Calculated properties

| compound | symmetry | functional | remark | result |
|---|---|---|---|---|
| La3N2 | C2/m | r2SCAN+rVV10 | - | cell volume (Z = 4) 446.0 Å³ |
| SnZn | Pbca | DFT-LDA | - | cell volume 352.3 Å³; number of formula units Z 8; volume per atom 22.02 Å³ |
| MoNb₂O₈Ti | Cm | GGA-PBEsol | not the ground state | cell volume 302.0 Å³; number of atoms in the cell 24 |
| BFSe | P3m1 | r2SCAN+D3(BJ) | - | cell volume 47.15 Å³; number of atoms in the cell 3 |
| Li2RaGeTe2Se2 | Fmm2 | HSE | - | cell volume (Z = 4) 957.2 Å³ |
| marcasite-type FeSe₂ | - | WC | - | cell volume 99.31 Å³; number of formula units Z 2 |
| CrMn3Co2Ge2 | P-4m2 | r²SCAN | - | cell volume 98.00 Å³; number of formula units Z 1 |
| TiNbMo6 | Amm2 | r²SCAN | - | cell volume (Z = 2) 253.8 Å³ |
| F₆Fr₂MoRb | Fm-3m | r2SCAN+U | - | cell volume (Z = 4) 853.6 Å³; volume per atom 21.34 Å³ |
| La4ZnCdAs8 | I-42m | PET-MAD-S 1.6 (machine-learned potential) | - | cell volume (28 atoms) 688.2 Å³ |
| Br₆Cs₂Pb | Fm-3m | r2SCAN+rVV10 | - | cell volume 1281 Å³; number of formula units Z 4; volume per atom 35.58 Å³ |
| Al₃Cu₂Ru | P4/mmm | DFT-LDA | - | cell volume (6 atoms) 76.11 Å³ |